First-principles data

1. Ba$_3$B$_{16}$O$_8$ (C2): r²SCAN formation energy -1.6 eV per atom
2. Hf$_6$CP$_2$ (P2$_1$/c): r²SCAN resistivity times mean free path along worst axis 39.7 ×10⁻¹⁶ Ω m²
3. SrV$_2$O$_6$ (Pbcn): AMSET without the carriers' screening of phonons (r2SCAN's bands fitted to HSE06's, with spin-orbit coupling) share of polar phonons in the pure crystal's scattering of electrons at 900 K 98 %, ratio of the best axis's peak power factor with electrons at 900 K by AMSET to the worst axis's at that doping 37.7, peak power factor with electrons at 900 K by AMSET along the best axis 4.5 μW/(cm K²), conductivity with 10¹⁹ electrons per cm³ at 900 K by AMSET 1 S/cm, mobility with 10¹⁹ electrons per cm³ at 900 K by AMSET 0.0 cm²/(V s)
4. ordered Sr$_{0.5}$Ca$_{0.5}$RuSi$_{0.25}$Ge$_{0.75}$ (I4mm), biaxially strained by +2.4% in the (001) plane, cell otherwise fixed: r²SCAN lowest optical phonon at the zone centre (negative if imaginary) 96.16 cm⁻¹
5. C2H6N4O4PRb (Fdd2): r2SCAN+rVV10 elastic constant (C11) 47.2 GPa, elastic constant (C12) 22.0 GPa, elastic constant (C13) 24.4 GPa, elastic constant (C22) 66.2 GPa, elastic constant (C23) 17.7 GPa, elastic constant (C33) 39.7 GPa
6. V12NiAl3 (Pmmm): r²SCAN formation energy -0.2 eV per atom
7. Zr$_2$Ta$_2$MoC$_5$ (C2/m), nitrogen substitutional on carbon (next to 6 Ta), site fraction 1/15: r²SCAN substitution energy -1.0 eV
8. CrZr$_3$S$_6$ (R$\bar{3}$): PBEsol+DMFT at 600 K with a fixed double counting magnetic ions' share of the states at the poorer edge of the gap by DMFT, taken as 0 if there is no gap or a wide band sets it 0.00 %
9. monoclinic ZrO$_2$, niobium substitutional on zirconium next to a fluorine substitutional on oxygen: HSE06 transition level above valence band (+2/+1) 3.48 eV, transition level below conduction band (+2/+1) 1.73 eV, transition level above valence band (+1/0) 4.08 eV, transition level below conduction band (+1/0) 1.13 eV
10. NbW$_2$MoSi$_8$ (Cmmm): PBEsol density of states within about 0.4 eV of the Fermi level 0.218 states/eV per atom, shear modulus (Hill average) 174.4 GPa, Young's modulus (Hill average) 412.2 GPa, Poisson's ratio (Hill average) 0.182, longitudinal speed of sound in a polycrystal 7.508 km/s, transverse speed of sound in a polycrystal 4.682 km/s
11. Nb3O7F (Cm): r²SCAN elastic constant (C46) -0.9 GPa
12. YNi4Rh (Cmmm): r2SCAN + spin-orbit coupling orbital moments (spins along c, Y) -0.003 μB
13. Ba$_6$As$_2$PS (P2$_1$/c): r2SCAN+rVV10 mean Bader basin volume (Ba) 33.9 Å³, mean Bader basin volume (As) 51.8 Å³, mean Bader basin volume (P) 41.4 Å³, mean Bader basin volume (S) 36.1 Å³
14. PtPS (P2$_1$3): r²SCAN plasma frequency 2.67 eV, rms Fermi velocity 4.03 ×10⁵ m/s, resistivity times mean free path 30.3 ×10⁻¹⁶ Ω m²
15. CaMn$_2$P$_2$ (I4/mmm), (103) facet, terminated by Mn over P: r²SCAN outer atoms move out from slab middle (Mn) 0.07 Å
16. KCuCl$_2$ (I$\bar{4}$2d): HSE06 lowest optical phonon at the zone centre (negative if imaginary) 43.75 cm⁻¹